Computed values

Within DFT (PBEsol), SnNa (P4/mmm, #123) (remark: doubtful: the k-mesh, or the interpolation on it, may be too coarse) is found to have an electronic DOS in a window of about ±0.2 eV centered on the Fermi energy of 0.444 states/eV per atom.
hcp Al(10-10) surface (9.8 Å slab) was studied in revPBE+D3(BJ), where its electronic DOS in a window of about ±0.2 eV centered on the Fermi energy equals 0.457 states/eV per atom.
Within DFT (PBE), YB6 (Pm-3m) is found to have an electronic DOS in a window of about ±0.2 eV centered on the Fermi energy of 0.121 states/eV per atom.
TaGeSi (I4mm, #107) was studied in DFT (r2SCAN), where its electronic DOS in a window of about ±0.2 eV centered on the Fermi energy equals 0.258 states/eV per atom and its ⟨vF⟩ equals 8.292 10⁵ m/s.
Al2Ru4NbTi (R-3m, #166) ((0001) plane strained biaxially by -0.5%) was studied in r2SCAN+rVV10, where its electronic DOS in a window of about ±0.2 eV centered on the Fermi energy equals 0.537 states/eV per atom.
InBP2 (P-3m1, #164) was studied in DFT (r2SCAN), where its electronic DOS in a window of about ±0.2 eV centered on the Fermi energy equals 0.323 states/eV per atom.
Within revPBE, NiCuSn2 (P-3m1) is found to have an electronic DOS in a window of about ±0.2 eV centered on the Fermi energy of 0.438 states/eV per atom and a ⟨vF⟩ of 7.898 10⁵ m/s.
Within DFT (PBEsol), MoNbN (P3m1, #156) is found to have an electronic DOS in a window of about ±0.2 eV centered on the Fermi energy of 0.617 states/eV per atom, a ⟨vF⟩ of 5.476 10⁵ m/s, a Hill-averaged shear modulus GH of 97.35 GPa, a polycrystalline Young's modulus (Hill) of 259.0 GPa, a stiffness matrix element C11 of 377.4 GPa and a stiffness matrix element C12 of 117.6 GPa.
Within DFT (PBEsol), GaNi2Zr (Fm-3m, #225) (in the TiNi2Ga lattice) is found to have an electronic DOS in a window of about ±0.2 eV centered on the Fermi energy of 0.739 states/eV per atom, a ⟨vF⟩ of 3.395 10⁵ m/s, a Hill-averaged shear modulus GH of 44.32 GPa, a polycrystalline Young's modulus (Hill) of 126.2 GPa, a stiffness matrix element C11 of 336.2 GPa and a stiffness matrix element C12 of 245.4 GPa.
A two-dimensional (2D) nanosheet of SnSTe (double layer, interlayer rotation 180°, Te at the S top site) was studied in DFT (LDA), where its electronic DOS in a window of about ±0.2 eV centered on the Fermi energy equals 0.390 states/eV per atom.
Within DFT (r2SCAN), CuRuTi2 (P4mm, #99) (remark: doubtful: the average over energy may be far from the value at the Fermi level itself, and can even change the other way) is found to have an electronic DOS in a window of about ±0.2 eV centered on the Fermi energy of 0.855 states/eV per atom.
Within DFT (PBEsol), Ti4CN3 (Pm-3m) is found to have an electronic DOS in a window of about ±0.2 eV centered on the Fermi energy of 0.363 states/eV per atom, a Hill-averaged shear modulus GH of 214.8 GPa, a polycrystalline Young's modulus (Hill) of 518.3 GPa, a stiffness matrix element C11 of 646.4 GPa, a stiffness matrix element C12 of 118.5 GPa and a stiffness matrix element C44 of 187.1 GPa.
Within MS2, hcp Hf (P63/mmc) (at 1.5 GPa) is found to have an electronic DOS in a window of about ±0.2 eV centered on the Fermi energy of 0.729 states/eV per atom and a ⟨vF⟩ of 3.890 10⁵ m/s.
Within SCAN, Cu3Au-type SnPt3 (pressure: 6 GPa) is found to have an electronic DOS in a window of about ±0.2 eV centered on the Fermi energy of 0.289 states/eV per atom and a ⟨vF⟩ of 3.469 10⁵ m/s.
Within WC, Al3Cu (I4/mmm, #139) is found to have an electronic DOS in a window of about ±0.2 eV centered on the Fermi energy of 0.338 states/eV per atom and a ⟨vF⟩ of 12.70 10⁵ m/s.
A (0001) thin film of Ru (around 8 angstroms thick, outermost ruthenium swapped out for iron) was studied in vdW-DF, where its electronic DOS in a window of about ±0.2 eV centered on the Fermi energy equals 1.348 states/eV per atom, its spin polarization ratio near the Fermi energy equals -41.44 % and its maximum atom-resolved spin moment equals 2.540 μ_B.
Within r2SCAN+D3(BJ), a two-dimensional (2D) nanosheet of Ti2Te2P (double layer, interlayer rotation 180°, Te at the P top site) is found to have an electronic DOS in a window of about ±0.2 eV centered on the Fermi energy of 0.397 states/eV per atom and an adhesion energy between the two layers of 0.448 J/m2.
Within DFT (PBEsol), C15 HfW2 (Fd-3m) (-0.5% uniaxial strain along [111]) is found to have an electronic DOS in a window of about ±0.2 eV centered on the Fermi energy of 0.433 states/eV per atom, a direction-averaged ωp of 4.761 eV, a ħω_p,ab of 4.755 eV, a free-carrier plasma energy in the c direction of 4.772 eV, a direction-averaged ρλ of 14.56 10⁻¹⁶ Ω m² and a resistivity–mean free path product in the basal plane of 14.62 10⁻¹⁶ Ω m².
Pt2Ga3 (P-3m1) was studied in DFT (PBEsol), where its electronic DOS in a window of about ±0.2 eV centered on the Fermi energy equals 0.228 states/eV per atom, its direction-averaged ωp equals 5.182 eV, its ħω_p,ab equals 5.667 eV, its free-carrier plasma energy in the c direction equals 4.042 eV, its direction-averaged ρλ equals 16.77 10⁻¹⁶ Ω m² and its resistivity–mean free path product in the basal plane equals 14.44 10⁻¹⁶ Ω m².
Within optB88-vdW, In2Au (Fm-3m, #225) (pressure: 2 GPa) is found to have an electronic DOS in a window of about ±0.2 eV centered on the Fermi energy of 0.340 states/eV per atom and a ⟨vF⟩ of 11.85 10⁵ m/s.
K2ZrWO6 (P4/mmm) (-2.4% biaxial strain in the (100) plane, other dimensions held) was studied in DFT (PBEsol), where its electronic DOS in a window of about ±0.2 eV centered on the Fermi energy equals 0.107 states/eV per atom, its elastic strain energy equals 23.00 meV/atom and its mean in-plane stress σ∥ (positive = tensile) equals -11.90 GPa.
Nb3Ta2 (R-3m, #166) (in the Ta2Mo3 lattice) was studied in DFT (r2SCAN), where its electronic DOS in a window of about ±0.2 eV centered on the Fermi energy equals 1.106 states/eV per atom, its direction-averaged ωp equals 7.712 eV, its ħω_p,ab equals 7.808 eV, its free-carrier plasma energy in the c direction equals 7.516 eV, its direction-averaged ρλ equals 5.294 10⁻¹⁶ Ω m² and its resistivity–mean free path product in the basal plane equals 5.258 10⁻¹⁶ Ω m².
Within DFT (r2SCAN), RhAl (P63/mmc) is found to have an electronic DOS in a window of about ±0.2 eV centered on the Fermi energy of 0.646 states/eV per atom and a ⟨vF⟩ of 5.257 10⁵ m/s.
AgAsSe2 (R-3m, #166) was studied in LDA (VWN) (remark: doubtful), where its electronic DOS in a window of about ±0.2 eV centered on the Fermi energy equals 0.153 states/eV per atom.